Calculated properties

MgCu$_{2}$SiSe$_{4}$(103) (space group I$\bar{4}$2m, No. 121), Cu-terminated, with Se beneath, from the bulk band edges by r2SCAN → surface electron affinity (EA) 3.90 eV
K$_{2}$Rb$_{2}$OBr$_{2}$(100) (space group I4/mmm, No. 139), 10.3 Å film by HISS → surface electron affinity (EA) 1.24 eV
KNH$_{2}$SO$_{3}$(100) (space group Pbcm, No. 57), O-terminated, with S beneath, from the bulk band edges by r2SCAN → surface electron affinity (EA) 2.18 eV
CaOCl, freestanding sheet by HSE06 → electron affinity (EA) 3.16 eV